Computed values

## Pt<sub>4</sub>S<sub>3</sub>Se<sub>3</sub>Te<sub>2</sub> (Cm)
r2SCAN+D3(BJ) results
DOS near E<sub>F</sub> (about ±0.4 eV): 0.282 states/eV per atom

## Eu(H<sub>2</sub>SO<sub>4</sub>)<sub>2</sub>(HSO<sub>4</sub>)<sub>2</sub> (P-1)
r2SCAN+rVV10 results
formation energy relative to the convex hull: 35 meV atom⁻¹
atomization energy per atom: 4.24 eV atom⁻¹
crystal density: 2.89 g/cm3

## BaMgTiTe<sub>4</sub> (I-4)
r2SCAN results
electronic contribution to the dielectric constant from r2SCAN: 7.28

## Na4HoNp3N8 (C2/m)
HSE06 results
remark: 4f levels left out
calculated energy gap: 0.0 eV

## Sr<sub>3</sub>HgSb<sub>2</sub>O<sub>9</sub> (P-3m1)
PET-OMat-S (machine-learned potential) results
remark: without LO-TO splitting
highest phonon wavenumber at q = 0 (without LO–TO splitting): 736 1/cm

## La3Ir2In4 (P-6)
r2SCAN results
unscreened plasma frequency: 2.75 eV
√⟨v_F²⟩: 3.75 ×10⁵ m/s
interconnect figure of merit ρλ: 25.6 ×10⁻¹⁶ Ω m²
minimum plasma energy ħω_p: 2.17 eV
Drude plasma energy (maximum over directions): 3.65 eV
ρλ product along the best axis: 14.7 ×10⁻¹⁶ Ω m²

## Rh<sub>7</sub>Sn<sub>3</sub>B<sub>2</sub> (Cmmm)
r2SCAN results
ρλ figure of merit along the worst transport axis: 60.8 ×10⁻¹⁶ Ω m²

## ScIn<sub>3</sub>S<sub>6</sub> (I4<sub>1</sub>/amd)
HSE06 results
calculated E<sub>g</sub> (direct): 1.90 eV

## LaAu2In2 (P4/nmm)
r2SCAN results
ρλ figure of merit along the worst transport axis: 19.3 ×10⁻¹⁶ Ω m²

## AgTe<sub>2</sub> (Pa-3)
r2SCAN+rVV10 results
N_4d(E<sub>F</sub>) of Ag in states/(eV·Ag atom): 0.24
N_5s(E<sub>F</sub>) of Te in states/(eV·Te atom): 0.010
N_5p(E<sub>F</sub>) of Te in states/(eV·Te atom): 0.72

## MgZrN<sub>2</sub> (I4<sub>1</sub>/amd)
r2SCAN results
lattice contribution to the thermal conductivity along a at 300 K (Boltzmann transport, r2SCAN functional): 13.02 W/m·K
b-axis lattice thermal conductivity at 300 K from the Boltzmann transport equation with r2SCAN: 13.02 W/m·K
lattice thermal conductivity along [001] at 300 K obtained by solving the BTE with r2SCAN force constants: 10.46 W/m·K
phonon MFP at 50% of cumulative κ<sub>L</sub> at 300 K from the Boltzmann transport equation with r2SCAN: 106.2 nm
lattice contribution to the thermal conductivity at 300 K (directional average, single isotope per element, r2SCAN + BTE): 12.42 W/m·K
four-phonon scattering rate of heat-carrying phonons normalized to their total rate at 300 K (Boltzmann equation, r2SCAN functional): 10.2 %

## Sr<sub>5</sub>Bi<sub>3</sub>N (P6<sub>3</sub>/mcm)
r2SCAN+rVV10 results
bulk modulus B: 38 GPa

## CsGa(SeO<sub>3</sub>)<sub>2</sub> (C2/m)
r2SCAN results
vibrational frequency with the highest IR intensity: 696 1/cm
highest infrared intensity among the vibrational modes: 1202 km/mol
total integrated IR intensity: 5013 km/mol
maximum polar LO phonon wavenumber: 855 1/cm

## Pd<sub>3</sub>In (Pm-3m), -1% uniaxial deformation along [001]
r2SCAN results
wavenumber of the lowest-lying optical phonon at the Brillouin zone centre (negative if imaginary): 116.3 1/cm

## Ca<sub>2</sub>Ag<sub>3</sub>AsO<sub>6</sub> (C2/m), n-type carriers
r2SCAN with spin–orbit coupling results
Seebeck coefficient at 900 K and a carrier concentration of 1e+18 cm⁻³: -558 uV/K
Seebeck coefficient at 900 K and a carrier concentration of 1e+19 cm⁻³: -362 uV/K
Seebeck coefficient at 900 K and a carrier concentration of 1e+20 cm⁻³: -177 uV/K

## AgSb<sub>3</sub> (R-3m)
r2SCAN+rVV10 results
average Bader charge of Ag: -0.13 e
average Bader charge of Sb: 0.04 e

## Y<sub>11</sub>Al<sub>2</sub>Ge<sub>8</sub> (I4/mmm)
r2SCAN results
bulk modulus B: 76 GPa

## Ag<sub>3</sub>Hf<sub>3</sub>S<sub>8</sub> (R-3m)
r2SCAN results
real part of the dielectric constant at a wavelength of 633 nm: 8.2
imaginary part of the relative permittivity at 633 nm: 3.6

## K<sub>5</sub>AlGe<sub>8</sub> (R-3m)
HSE06 results
calculated E<sub>g</sub> (direct): 1.71 eV
calculated band gap with SOC: 1.62 eV

## GaPGeS (P3m1)
r2SCAN+rVV10 results
average volume per atom: 22 Å3/atom

## Cs<sub>3</sub>CuHg<sub>2</sub>F<sub>9</sub> (C2/m)
r2SCAN results
formation energy relative to the convex hull: 18 meV atom⁻¹
atomization energy per atom: 3.23 eV atom⁻¹
crystal density: 6.51 g/cm3
spin-orbit-corrected formation energy per atom: -2.237 eV atom⁻¹

## La<sub>2</sub>Ga<sub>7</sub>Al (P-4m2)
r2SCAN results
ΔE<sub>f</sub>: -0.5 eV atom⁻¹

## Sn2BeMgAs4 (I-4, No. 82), samarium replacing magnesium
r2SCAN+rVV10 with HSE06 band edges results
remark: 4f levels left out
donor level (+/0) above E<sub>v</sub>: 1.26 eV
donor level (+/0) below E<sub>c</sub>: 0.01 eV

## Mg<sub>2</sub>NiZn<sub>2</sub> (C2/c)
r2SCAN results
unscreened plasma energy of the conduction electrons: 5.18 eV
minimum unscreened ħω_p over polarizations: 4.75 eV
lowest plasmon frequency: 12.52 eV
quasi-static Q<sub>LSPR</sub> (−ε<sub>1</sub>/ε<sub>2</sub>) at 633 nm: 0.44
solar energy absorption of an opaque layer: 28 %
T<sub>lum</sub> (film thickness 10 nm): 18 %